SnLa4AsTe2 [#10] / r2SCAN+rVV10 / mean Bader basin volume (La) 24.5 Å³ / mean Bader basin volume (Sn) 43.2 Å³ / mean Bader basin volume (As) 37.6 Å³ / mean Bader basin volume (Te) 43.6 Å³
rock salt lanthanum monoselenide / r2SCAN0 / energy of formation -2.37 eV per atom [experiment: formation enthalpy -398.5 kJ/mol (298.15 K, derived from measured atomisation enthalpy, Knudsen effusion mass spectrometry)]
MnNb3Ta4 [#123] / r2SCAN / resistivity times mean free path along worst axis 13.2 ×10⁻¹⁶ Ω m²
LaAg6In6 [Immm] / r2SCAN / reflectance (450 nm) 65 % / reflectance (550 nm) 66 % / reflectance (633 nm) 71 % / reflectance (650 nm) 71 %
non-crystalline B2O3–ZnO–SiO2 (24.2 mol% B2O3, 48.4 mol% ZnO, 27.3 mol% SiO2) / r2SCAN with HSE06's shift (remark: a learned potential made the glass) / refractive index at 633 nm 1.636
BaRuIrAs2, (100) film, about 8 Å thick, with Co for the outermost Ru / HSEsol / net moment 0.11 μB per atom
In2ZnTeSe3 [#1], substitutional Li on the Zn site (LiZn) / r2SCAN+rVV10 with HSE06 band edges (remark: further charges may be stable) / unpaired electrons (charge 0) 1 / unpaired electrons (charge -1) 0.00
PaBi2Na2Se6 [#12] / r2SCAN+rVV10 / energy of formation -1.05 eV per atom
Tl2PdCl3Br [Amm2] / HSE06 / calculated smallest direct gap 2.652 eV
Mo2Sb3P2 [#47] / r2SCAN+rVV10 / calculated band gap 0.00 eV
IrPtSe4 [#10] / r2SCAN+rVV10 / unscreened plasma energy of free electrons 3.72 eV / least unscreened plasma energy over polarisations 2.97 eV / lowest plasmon 21.80 eV / sunlight absorbed by an opaque piece 51 % / daylight through a 10 nm film 27 % / width of hyperbolic range 0.00 eV
silver(III) oxide(111) surface [#43], O-terminated, with AgO beneath, from the bulk band edges / HSE06 / surface electron affinity 6.16 eV
GaMg2AgO4 [#121] / PET-OMAD-S (machine-learned potential) / volume 12.6 Å³ per atom
AuPt3Y2Si4 [#115] / r2SCAN / field gradient Vzz (Y) 2.22 ×10²¹ V/m² / field gradient's asymmetry (Y) 0.43
V3K5Cl12 [#189] / r2SCAN+U+rVV10 / electrons per atom (filled shells, K 3p) 6.0 / band centre from the Fermi level (filled shells, K 3p) -13.11 eV / electrons per atom (filled shells, V 3d) 3.5 / band centre from the Fermi level (filled shells, V 3d) -1.58 eV / electrons per atom (filled shells, Cl 3p) 5.6 / band centre from the Fermi level (filled shells, Cl 3p) -3.40 eV
EuCaRb2Sb2 [#115] / r2SCAN+U / mean field temperature 28 K / Curie Weiss temperature -30 K